Calculated properties

When Ni7PdSi8 (space group P-1) is calculated with r²SCAN, the magnetic moment is 0.00 μB/formula unit.
We ran r²SCAN on Au₇Pd₂Na₁₁ (space group #12) and found that its magnetic moment is 0.00 μB/formula unit.
When IrFe₇ (space group #229) is calculated with r²SCAN, the magnetic moment is 19.96 μB/formula unit.
We ran HSEsol on ScCsTe₂ (space group #122) and found that its magnetic moment is 0.00 μB/formula unit.
We ran BEEF-vdW on RhUSb (space group #216) (remark: other calculations of this phase find no net moment) and found that its magnetic moment is 2.00 μB/formula unit.
We ran r²SCAN on AgCoSi2O6 (space group C2/c) (remark: another spin order may be lower) and found that its magnetic moment is 4.0 μB/formula unit.
When PmCu2BS4 (space group P3121) is calculated with r²SCAN (remark: 4f moments left out), the magnetic moment is 0.00 μB/formula unit.
We ran r²SCAN on ZnCo₂Si (space group #123) and found that its magnetic moment is 0.00 μB/formula unit.
When InPd₂Y (space group #139) is calculated with r²SCAN, the magnetic moment is 0.00 μB/formula unit.
We ran r²SCAN on Li2Sr2PuN4 (space group C2/m) and found that its magnetic moment is 0.00 μB/formula unit.
When VNbO₄ (space group #65) is calculated with LDA (remark: other calculations of this phase find no net moment), the magnetic moment is 1.84 μB/formula unit.
We ran r²SCAN on BiTa7O19 (space group P-6c2) and found that its magnetic moment is 0.00 μB/formula unit.
When Ru₃FeZr₄ (space group #123) is calculated with r²SCAN, the magnetic moment is 0.00 μB/formula unit.
When Sb₄Te₃Se₃ (space group #160) is calculated with rev-vdW-DF2, the magnetic moment is 0.00 μB/formula unit.
We ran r²SCAN on WSn₃O₆ (space group #146) and found that its magnetic moment is 0.00 μB/formula unit.
When Ag₂SrBaP₂ (space group #51) is calculated with HSEsol, the magnetic moment is 0.00 μB/formula unit.